| compound | symmetry | case | method | remark | surface energy γ [J/m2] |
|---|---|---|---|---|---|
| tetragonal CuPN₂ | I4̄2d, tetragonal | (213) facet | r2SCAN | may be polar | 1.61 |
| tetragonal MgIr₂O₆ | P4₂/mnm, tetragonal | (110) facet | r2SCAN | - | 1.31 |
| orthorhombic TiMoTc | Cmcm, orthorhombic | (130) facet | r²SCAN+rVV10 | - | 3.47 |
| triclinic Sr₂P₄O₁₂·6H₂O | P1̄, triclinic | (101̄) facet | r²SCAN+rVV10 | - | 0.43 |
| Sc3Bi2Te | C2/m | (10-1) surface, ending in Sc3Bi2Te over Sc3Bi2Te | r²SCAN+rVV10 | - | 0.59 |
| tetragonal Ag₂HgSnTe₄ | I4̄, tetragonal | (123) facet | r2SCAN | - | 0.30 |
| tetragonal RuPtNi₂ | P4/mmm, tetragonal | (110) facet, 11.2 Å slab | mBEEF | doubtful: it includes the strain energy of another functional's geometry | 2.48 |
| antiperovskite MgCo3C | Pm-3m | (110) surface | PBEsol | - | 2.71 |